DFT results

crystal	space group	functional	remark	formation energy [eV atom⁻¹]	observed
Cs1 Hf1 Rb1 Se3	C2/c	r2SCAN+rVV10	-	-1.6	-
Ca1 La1 O6 Ti1 W1	Pc	r2SCAN+U	-	-3.1	-
LuZr2N3	I4/mmm	MACE-MPA-0 (machine-learned potential)	-	-1.8	-
Nb3 Rh1 Ta4	P4/mmm	r2SCAN	-	-0.1	-
Co6 Ge2 Zr3	Im$\bar{3}$m	r2SCAN	-	-0.4	-
Ge3 N2 Sr7	Cmmm	r2SCAN	-	-0.7	-
ordered AlAs$_{0.75}$Sb$_{0.25}$	R3m	PBEsol	-	-0.3	-
Co1 Li1 Sb1 Sc1	F$\bar{4}$3m	r2SCAN	-	-0.5	-
Ba1 Cu2 K1 Te4	I4mm	PBEsol	-	-0.7	-
Li2CaUTe4	P2/m	r2SCAN+rVV10	-	-1.3	-
I3 Zr1	Pmmn	RPBE	it relaxed far from the starting structure	-1.0	I3 Zr1 (phase not stated): formation enthalpy -397.48 kJ/mol (298 K)
Ir1 Zn2	Fm$\bar{3}$m	SevenNet-0 (machine-learned potential)	-	0.1	-
Ir1 O3 Sr1	P6$_{3}$/mmc	r2SCAN	-	-1.7	-
Rb3OBr	Pnma	r2SCAN+rVV10	-	-1.5	-
HgZnSSe	R3m	PBEsol	-	-0.4	-
In4 Sc5 Zr1	Pmmm	r2SCAN	-	-0.4	-